Computed values

* orthorhombic CeCuH<sub>4</sub> (Ama2): r²SCAN unit-cell volume 234.2 Å³, number of formula units Z 4, volume per atom 9.760 Å³
* SrCu2B2O6 (I4/mcm): MACE-MPA-0 (machine-learned potential) (remark: not the ground state) unit-cell volume (44 atoms) 569.9 Å³
* tetragonal Mn<sub>6</sub>AlSnC<sub>2</sub> (P4/mmm): GGA-PBEsol unit-cell volume 109.9 Å³, number of formula units Z 1, volume per atom 10.99 Å³
* monoclinic CeYW<sub>2</sub>N<sub>6</sub> (Cm): r²SCAN unit-cell volume (Z = 2) 246.0 Å³, volume per atom 12.30 Å³
* rhombohedral MgLaCu<sub>2</sub> (R-3m): r²SCAN unit-cell volume (hexagonal axes, Z = 3) 250.9 Å³
* orthorhombic Cd<sub>3</sub>MnO<sub>4</sub> (Cmmm): r2SCAN+U unit-cell volume 200.8 Å³, number of atoms in the cell 16
* rock-salt CrN: optB88-vdW unit-cell volume 70.00 Å³, number of atoms in the cell 8
* KMnF4 (P-1): GGA-PBEsol unit-cell volume 91.50 Å³, number of atoms in the cell 6, volume per atom 15.25 Å³
* GaAlNP (P3m1): DFT-LDA unit-cell volume 119.4 Å³, number of atoms in the cell 8, volume per atom 14.92 Å³
* hexagonal MgNi<sub>3</sub>In<sub>2</sub> (P6/mmm): r²SCAN unit-cell volume (6 atoms) 100.0 Å³, volume per atom 16.67 Å³
* AuGeP (R3m): GGA-PBEsol unit-cell volume (hexagonal axes, 9 atoms) 192.1 Å³
* tetragonal RuCuAl (P4/nmm): GGA-PBEsol unit-cell volume (Z = 2) 76.14 Å³
* tetragonal Zr<sub>4</sub>TaC<sub>5</sub> (I4/mmm): DFT-LDA unit-cell volume (20 atoms) 243.3 Å³
* monoclinic MgWSe<sub>4</sub> (P2/c): PET-OMat-S (machine-learned potential) unit-cell volume (Z = 2) 290.1 Å³
* rhombohedral C<sub>4</sub>Cl<sub>3</sub>CoO<sub>4</sub>Si (R3): r2SCAN+D3(BJ) unit-cell volume (hexagonal axes) 732.7 Å³, number of formula units Z 3
* orthorhombic Pr<sub>2</sub>SeS<sub>2</sub> (Pnma): r2SCAN+rVV10 unit-cell volume (Z = 4) 501.8 Å³
* cubic In (Pm-3m): GGA-PBE unit-cell volume (1 atom) 29.16 Å³
* triclinic CdIn<sub>3</sub>AsTe<sub>4</sub> (P1): HSEsol unit-cell volume 296.3 Å³, number of atoms in the cell 9
* rhombohedral GaBAsSb (R3m): rev-vdW-DF2 unit-cell volume (hexagonal axes, Z = 3) 242.2 Å³
* cubic Cu<sub>8</sub>Se<sub>3</sub>O (F-43m): MACE-MPA-0+D3(BJ) (machine-learned potential) unit-cell volume (48 atoms) 962.6 Å³, volume per atom 20.05 Å³
* inverse perovskite Ti<sub>3</sub>InC: GGA-PBEsol unit-cell volume (5 atoms) 74.05 Å³
* monoclinic CoGe<sub>2</sub>Se<sub>6</sub> (C2/m): r2SCAN+rVV10 unit-cell volume 860.4 Å³, number of atoms in the cell 36
* rhombohedral K<sub>12</sub>TaO<sub>6</sub> (R-3): r²SCAN unit-cell volume (hexagonal axes) 2017 Å³, number of atoms in the cell 57, volume per atom 35.38 Å³
* monoclinic B<sub>4</sub>PAsBiSb (Pm): PET-OMAD-S (machine-learned potential) unit-cell volume 250.0 Å³, number of atoms in the cell 16
* orthorhombic In<sub>2</sub>Ga<sub>4</sub>AlSb<sub>7</sub> (Imm2): r²SCAN unit-cell volume (28 atoms) 858.9 Å³
* antifluorite Li<sub>2</sub>O: revPBE unit-cell volume (Z = 4) 102.3 Å³
* hexagonal Gd<sub>5</sub>Si<sub>3</sub> (P6<sub>3</sub>/mcm): r²SCAN unit-cell volume (16 atoms) 409.0 Å³
* Hf3V2CN4 (R3m): GGA-PBE unit-cell volume (hexagonal axes, 30 atoms) 324.3 Å³
* trigonal Cs<sub>2</sub>MnNiI<sub>6</sub> (P-3m1): PET-OMat-S (machine-learned potential) unit-cell volume (Z = 1) 410.2 Å³
* monoclinic Ta<sub>2</sub>S<sub>5</sub> (C2/m): r²SCAN unit-cell volume (14 atoms) 419.7 Å³
* monoclinic ordered Ga<sub>0.8</sub>Al<sub>0.2</sub>P<sub>0.4</sub>Sb<sub>0.6</sub> (Cm): HSE unit-cell volume 504.1 Å³, number of atoms in the cell 20, volume per atom 25.21 Å³
* monoclinic Ir<sub>4</sub>Si<sub>3</sub>As<sub>2</sub>Te<sub>3</sub> (C2): r2SCAN+rVV10 unit-cell volume (48 atoms) 904.8 Å³